DFT results

At the r2SCAN+rVV10 with HSE06 band edges level, Mg-site Ni (Ni(Mg)) in MgCaSrSbAs (space group Cmc2_1) shows a unpaired electrons (charge +1) of 3, a unpaired electrons (charge 0) of 2 and a unpaired electrons (charge -1) of 1.
According to r2SCAN + spin-orbit coupling, BaZnTiSe4 (barium zinc titanium selenide) (space group P4/nbm) has a undoped Seebeck coefficient (a, 900 K) of 629 μV/K.
According to r2SCAN shifted to the HSE06 gap, SrNiUSe3 (strontium nickel uranium selenide) (space group Cmcm) has a calculated onset above band gap of 0.17 eV, an onset of direct absorption at 10 per μm of 1.26 eV, a direct absorption at 589 nm of 20 per μm and an efficiency of an ideal solar cell 0.5 μm thick by direct absorption of 27.3 %.
According to DFT-r2SCAN, the (110) surface of NbRuCu intermetallic (space group I4mm) (thickness t = 9.1 Å) has a mean distance to the nearest neighbour of 2.558 Å, a distance between the film's outermost nuclei of 7.014 Å and a shortest distance between two atoms of 2.479 Å.
According to r2SCAN + spin-orbit coupling, CrRh8Pt2 (space group C2/m) has a magnetic anisotropy constant of 0.56 MJ/m³ and a magnetic anisotropy energy of 0.53 meV per magnetic atom.
At the DFT-r2SCAN level, Mo3Nb intermetallic (space group Cmcm) shows a calculated band gap of 0.00 eV.
At the r2SCAN+rVV10 level, La2CoZnSb (space group P4/mmm) shows a mean Bader basin volume (La) of 23.4 Å³, a mean Bader basin volume (Co) of 16.9 Å³, a mean Bader basin volume (Zn) of 19.7 Å³ and a mean Bader basin volume (Sb) of 41.4 Å³.
At the r2SCAN+rVV10 level, CaTe2 (calcium telluride) (space group I4/mcm) shows a volume of 30.9 Å³ per atom.
At the r2SCAN+U+rVV10 level, K2Ni(CO3)2·4H2O (space group P2_1/c) shows a mean electron mass of 43.00 electron masses.
At the BLYP level, CaMgLa2 intermetallic (space group Fm-3m) shows a density of states within about 0.2 eV of the Fermi level of 0.987 states/eV per atom, a mean Fermi velocity of 3.538 10⁵ m/s, a shear modulus (Hill average) of 14.60 GPa, a Young's modulus (Hill average) of 37.32 GPa, an elastic constant C11 of 35.37 GPa and an elastic constant C12 of 24.28 GPa.
At the r2SCAN+rVV10 level, Rb3BP2 (11-1) (space group C2/c) (outermost layer Rb, subsurface P) shows a calculated gap at face of 2.05 eV.
At the DFT-r2SCAN level, Ta2PdAl3 (space group P63/mmc) shows a states at the Fermi level per eV per atom of its element (Ta 5d) of 0.54, a states at the Fermi level per eV per atom of its element (Pd 4d) of 0.16 and a states at the Fermi level per eV per atom of its element (Al 3p) of 0.12.